Calculated properties

r²SCAN+rVV10 and r²SCAN run on SrThBr6 [Pmma] finished: frequency of the strongest IR mode = 115 1/cm, integrated molar absorption coefficient of the strongest IR band = 280 km/mol, IR intensity summed over all modes = 1020 km/mol, highest polar LO phonon frequency = 188 1/cm
r2SCAN meta-GGA run on sodium fluoroberyllate [P21/c] finished: frequency of the strongest IR mode = 775 1/cm, integrated molar absorption coefficient of the strongest IR band = 393 km/mol, IR intensity summed over all modes = 1750 km/mol, highest polar LO phonon frequency = 948 1/cm
r²SCAN+U and HSE06 run on PbCo2(HPO3)3 [Cm] finished: frequency of the strongest IR mode = 1020 1/cm, integrated molar absorption coefficient of the strongest IR band = 2326 km/mol, IR intensity summed over all modes = 11058 km/mol, highest polar LO phonon frequency = 2553 1/cm
r²SCAN and HSE06 run on BaAuF4 [I4/mcm] finished: frequency of the strongest IR mode = 384 1/cm, integrated molar absorption coefficient of the strongest IR band = 399 km/mol, IR intensity summed over all modes = 1263 km/mol, highest polar LO phonon frequency = 475 1/cm
r²SCAN and HSE06 run on Co(IO3)2 [P21] finished: frequency of the strongest IR mode = 706 1/cm, integrated molar absorption coefficient of the strongest IR band = 1384 km/mol, IR intensity summed over all modes = 5249 km/mol, highest polar LO phonon frequency = 806 1/cm
r2SCAN meta-GGA run on ThZr2F12 [C2/m] finished: frequency of the strongest IR mode = 441 1/cm, integrated molar absorption coefficient of the strongest IR band = 887 km/mol, IR intensity summed over all modes = 7141 km/mol, highest polar LO phonon frequency = 629 1/cm
r2SCAN meta-GGA run on Ge3P4 [P-43m] finished: frequency of the strongest IR mode = 371 1/cm, integrated molar absorption coefficient of the strongest IR band = 1316 km/mol, IR intensity summed over all modes = 1451 km/mol, highest polar LO phonon frequency = 386 1/cm
r²SCAN+rVV10 and HSE06 run on RbMnAs [P4/nmm] finished: frequency of the strongest IR mode = 199 1/cm, integrated molar absorption coefficient of the strongest IR band = 290 km/mol, IR intensity summed over all modes = 365 km/mol, highest polar LO phonon frequency = 231 1/cm
r²SCAN+U and HSE06 run on Mn3SiO4F2 [Pnma] finished: frequency of the strongest IR mode = 946 1/cm, integrated molar absorption coefficient of the strongest IR band = 720 km/mol, IR intensity summed over all modes = 4985 km/mol, highest polar LO phonon frequency = 1012 1/cm
r2SCAN meta-GGA run on SrLaON [R3m] finished: frequency of the strongest IR mode = 167 1/cm, integrated molar absorption coefficient of the strongest IR band = 2810 km/mol, IR intensity summed over all modes = 4772 km/mol, highest polar LO phonon frequency = 508 1/cm
r2SCAN meta-GGA run on Mg6CdZnO8 [P4/mmm] finished: frequency of the strongest IR mode = 304 1/cm, integrated molar absorption coefficient of the strongest IR band = 5083 km/mol, IR intensity summed over all modes = 9879 km/mol, highest polar LO phonon frequency = 686 1/cm
r²SCAN+U and HSE06 run on K2MnCl6 [Fm-3m] finished: frequency of the strongest IR mode = 352 1/cm, integrated molar absorption coefficient of the strongest IR band = 669 km/mol, IR intensity summed over all modes = 959 km/mol, highest polar LO phonon frequency = 373 1/cm
r2SCAN meta-GGA run on AgBiMo2O8 [I-4m2] finished: frequency of the strongest IR mode = 776 1/cm, integrated molar absorption coefficient of the strongest IR band = 5432 km/mol, IR intensity summed over all modes = 11458 km/mol, highest polar LO phonon frequency = 911 1/cm
r²SCAN+U and HSE06 run on nickel metavanadate [C2/m] finished: frequency of the strongest IR mode = 552 1/cm, integrated molar absorption coefficient of the strongest IR band = 4824 km/mol, IR intensity summed over all modes = 11006 km/mol, highest polar LO phonon frequency = 1004 1/cm
r2SCAN meta-GGA run on PZT 50/50 [I4mm] finished: frequency of the strongest IR mode = 208 1/cm, integrated molar absorption coefficient of the strongest IR band = 5029 km/mol, IR intensity summed over all modes = 15369 km/mol, highest polar LO phonon frequency = 809 1/cm
r2SCAN meta-GGA run on Be2(BO3)(OH) [Pbca] finished: frequency of the strongest IR mode = 764 1/cm, integrated molar absorption coefficient of the strongest IR band = 1033 km/mol, IR intensity summed over all modes = 6586 km/mol, highest polar LO phonon frequency = 3600 1/cm
r²SCAN+U and HSE06 run on Na2Co(HPO3)2 [P212121] finished: frequency of the strongest IR mode = 1078 1/cm, integrated molar absorption coefficient of the strongest IR band = 1342 km/mol, IR intensity summed over all modes = 6044 km/mol, highest polar LO phonon frequency = 2513 1/cm
r2SCAN meta-GGA run on SmSF [P4/nmm] finished: frequency of the strongest IR mode = 206 1/cm, integrated molar absorption coefficient of the strongest IR band = 771 km/mol, IR intensity summed over all modes = 1296 km/mol, highest polar LO phonon frequency = 417 1/cm
r²SCAN+U+rVV10 and HSE06 run on Cs3Mo2I9 [P63/mmc] finished: frequency of the strongest IR mode = 201 1/cm, integrated molar absorption coefficient of the strongest IR band = 232 km/mol, IR intensity summed over all modes = 583 km/mol, highest polar LO phonon frequency = 207 1/cm
r²SCAN and PBEsol+U run on CrVS3 [P21/m] finished: frequency of the strongest IR mode = 326 1/cm, integrated molar absorption coefficient of the strongest IR band = 239 km/mol, IR intensity summed over all modes = 1075 km/mol, highest polar LO phonon frequency = 421 1/cm
r²SCAN+U+rVV10 and HSE06 run on vanadium(III) oxybromide [Pmmn] finished: frequency of the strongest IR mode = 466 1/cm, integrated molar absorption coefficient of the strongest IR band = 1269 km/mol, IR intensity summed over all modes = 2031 km/mol, highest polar LO phonon frequency = 713 1/cm
r²SCAN+U and PBEsol+U run on BaMoO3 [C2221] finished: frequency of the strongest IR mode = 514 1/cm, integrated molar absorption coefficient of the strongest IR band = 688 km/mol, IR intensity summed over all modes = 5587 km/mol, highest polar LO phonon frequency = 725 1/cm
r²SCAN+U and HSE06 run on Ca2TaVO6 [P21/c] finished: frequency of the strongest IR mode = 250 1/cm, integrated molar absorption coefficient of the strongest IR band = 1529 km/mol, IR intensity summed over all modes = 12356 km/mol, highest polar LO phonon frequency = 783 1/cm
r2SCAN meta-GGA run on K3Na4Si3(BF4)F18 [Imm2] finished: frequency of the strongest IR mode = 719 1/cm, integrated molar absorption coefficient of the strongest IR band = 1343 km/mol, IR intensity summed over all modes = 8785 km/mol, highest polar LO phonon frequency = 1124 1/cm
r2SCAN meta-GGA run on Cd3SiO5 [P4/nmm] finished: frequency of the strongest IR mode = 895 1/cm, integrated molar absorption coefficient of the strongest IR band = 1722 km/mol, IR intensity summed over all modes = 5678 km/mol, highest polar LO phonon frequency = 1012 1/cm
r²SCAN+rVV10 and r²SCAN run on AlPSe3S [P1] finished: frequency of the strongest IR mode = 363 1/cm, integrated molar absorption coefficient of the strongest IR band = 439 km/mol, IR intensity summed over all modes = 2030 km/mol, highest polar LO phonon frequency = 529 1/cm
r²SCAN+U and HSE06 run on hexagonal elpasolite Cs2NaCrF6 finished: frequency of the strongest IR mode = 495 1/cm, integrated molar absorption coefficient of the strongest IR band = 853 km/mol, IR intensity summed over all modes = 2023 km/mol, highest polar LO phonon frequency = 572 1/cm
r²SCAN and HSE06 run on NaNd2OsO6 [P21/c] finished: frequency of the strongest IR mode = 554 1/cm, integrated molar absorption coefficient of the strongest IR band = 1122 km/mol, IR intensity summed over all modes = 8395 km/mol, highest polar LO phonon frequency = 689 1/cm
r2SCAN meta-GGA run on RbTmO2 [R-3m] finished: frequency of the strongest IR mode = 243 1/cm, integrated molar absorption coefficient of the strongest IR band = 1833 km/mol, IR intensity summed over all modes = 2444 km/mol, highest polar LO phonon frequency = 509 1/cm